According to DFT-r2SCAN, paraelectric hexagonal YMnO3 [P63/mmc] has a net magnetic moment μ of 0.00 μB per atom. In experiments on YMnO3 (hexagonal, P63cm), the saturation moment per atom is 0.04 μB (in a saturating field, average per Mn over oxygen-deficient strained film on Al2O3 with coexisting ferromagnetic and antiferromagnetic regions, SQUID magnetometry).

According to r2SCAN+rVV10, Cs2NaPdCl6 [P4/mmm] has a D_calc of 3.71 g cm⁻³, a decomposition energy ΔE_d (compound minus competing phases) of 6 meV per atom and an energy of cohesion of 3.21 eV per atom.

At the DFT-r2SCAN level, Y₃Ni₂Ge₃Si [I4₁md, no. 109] shows a volume of 19.1 Å³ per atom.

At the DFT (LDA) level, CdHgSSe [Pmm2, no. 25] shows a Voigt–Reuss–Hill shear modulus of 15.98 GPa, a Hill-averaged Young's modulus of 44.15 GPa, a ν_H of 0.382, a longitudinal sound velocity v_l (polycrystalline) of 3.516 km/s, a polycrystalline transverse sound velocity of 1.538 km/s and a Debye temperature Θ_D from the average sound velocity of 174.4 K.

According to DFT-r2SCAN, Ca₂Pt₂Hg [Immm, no. 71] has a net magnetic moment μ of 0.00 μB per atom.

At the DFT-r2SCAN level, CaSc₂S₄ [P2₁/m, no. 11] shows a net magnetic moment μ of 0.00 μB per atom.

According to DFT-PBE, delafossite CuInO₂ has a computed band-gap energy of 0.15 eV.

According to a learned potential, on a structure that the potential relaxed and DFT didn't, NaCuTi2O6 [Cmmm] has a volume after relaxation with a machine-learning interatomic potential instead of DFT of 10.61 Å³ per atom, a MLIP formation energy (MLIP-relaxed structure, no DFT relaxation) of -2.360 eV per atom and a MLIP energy above competing phases (MLIP-relaxed structure, no DFT relaxation) of 82 meV per atom.

At the DFT-r2SCAN level, LaRhSb [Pnma, no. 62] shows a volume of 23.5 Å³ per atom.

According to DFT-PBEsol, NaSr₂AsI₂ [P-6m2, no. 187] has a formation energy per atom of -1.39 eV per atom.

According to DFT-r2SCAN, the (10-10) surface of Zr3Ru3VSi2 [P-62m] (11.5 Å film) (remark: doubtful: it includes the strain energy of another functional's geometry) has a specific surface energy of 2.72 J m-2.

At the DFT-r2SCAN level, In₄SiO₄ [I4₁/a, no. 88] shows a net magnetic moment μ of 0.00 μB per atom.